Crystal; Symmetry; Theory; Energy above the convex hull [meV/atom]; E_coh per atom [eV atom⁻¹]; DOS at the Fermi level [per eV per atom]; Unenhanced Sommerfeld coefficient γ [mJ/(mol K²)]; Density ρ [g/cm3]
NbPd8Cu2; C2/m; r²SCAN; 21; 4.51; 0.41; 10.6; 11.13